First-principles data

Compound  Space group  Method  Result
rhombohedral AsTe<sub>2</sub>Zr<sub>2</sub>  R-3m, rhombohedral  r²SCAN+rVV10  electric field gradient V<sub>zz</sub> at Zr -2.51 ×10²¹ V/m²; η of the EFG at Zr 0.00; abs(C<sub>Q</sub>) for Zr 10.7 MHz; highest-frequency Zr NQR line 3.21 MHz; electric field gradient V<sub>zz</sub> at As -1.42 ×10²¹ V/m²; η of the EFG at As 0.00
orthorhombic Pd<sub>4</sub>SbZr  Cmmm, orthorhombic  r²SCAN  electric field gradient V<sub>zz</sub> at Zr -3.11 ×10²¹ V/m²; η of the EFG at Zr 0.35; abs(C<sub>Q</sub>) for Zr 13.2 MHz; highest-frequency Zr NQR line 3.88 MHz; electric field gradient V<sub>zz</sub> at Sb 6.32 ×10²¹ V/m²; η of the EFG at Sb 0.53